DFT results

| crystal | functional | spin moment of B [μB] |
|---|---|---|
| CuAl2-type BMn2 | r2SCAN | 0.00 |